CHGNet 0.3.0 (machine-learned potential) gives ordered Hf₀.₅Ti₀.₅Si (Pmc2₁) a volume of the conventional unit cell (8 atoms) of 129.3 Å³ and a volume per atom of 16.16 Å³. PBE gives YCCl (C2/m) a volume of the conventional unit cell of 265.0 Å³ and a number of formula units Z of 4. r²SCAN predicts that AlGaMg₁₄ (P6̄m2) has a volume of the conventional unit cell of 344.2 Å³ and a number of formula units Z of 1. PBE gives AlIn₄PAs₄ (I4mm) a volume of the conventional unit cell of 456.1 Å³ and a number of formula units Z of 2.